We ran HSE on La2 N1 O2 P1 Pd2 (space group P4mm, #99) (remark: doubtful: this method may have relaxed the cell to another structure than the given one) and found that its unit-cell volume (Z = 1) is 139.1 Å³ and its volume per atom is 17.39 Å³.

When Cs2 O12 Te1 W3 (space group P6_3, #173) is calculated with vdW-DF-cx, the unit-cell volume is 576.0 Å³, the number of formula units Z is 2 and the volume per atom is 16.00 Å³.